Computed values

At the PET-OMat-S (machine-learned potential) level, BaCu3 (space group No. 166) shows a unit cell volume (hexagonal axes) of 261.0 Å³ and a number of atoms in the cell of 12. According to r2SCAN meta-GGA, Tl2CaO4 (space group Fd-3m) has a unit cell volume (Z = 8) of 877.0 Å³. At the vdW-DF-C09 level, GeS (space group No. 63) shows a unit-cell volume (8 atoms) of 186.9 Å³. At the HSE12s+SOC level, Lu2ZnSi2 (space group No. 71) shows a volume of the conventional unit cell (10 atoms) of 193.2 Å³ and a volume per atom of 19.32 Å³.